First-principles data

VW4Se10 (R3m, No. 160), at 600 K
functional: r2SCAN+rVV10
lattice heat conductivity: 18 W/m-K
lattice thermal conductivity without isotope scattering: 19 W/m-K
κ_lat (grain size 100 nm): 9.8 W/m-K
lattice thermal diffusivity: 9.0 mm²/s
constant-volume heat capacity: 1.97 MJ/(m³ K)
anharmonic phonon linewidth as a percentage of phonon frequency (weighted by heat capacity): 0.75

BeZnSn2As4 (I-4, No. 82), Al dopant on a Zn site
functional: hybrid DFT (HSE06)
transition level ε(+1/0) measured from the VBM: 1.15 eV
transition level ε(+1/0) measured down from the CBM: 0.00 eV